Calculated properties

When AlSiP (space group R3m) (plane: (0 1 2), donors: 5, acceptors: 5, bias: 0.3) is calculated with Kwant, on bands from HSE06 with spin-orbit coupling (remark: or less, for an indirect gap, without phonons), the tunneling current density at 0.3 V reverse bias is -6 log₁₀ of A/cm² and the forward peak current density of the tunnel junction is -6 log₁₀ of A/cm².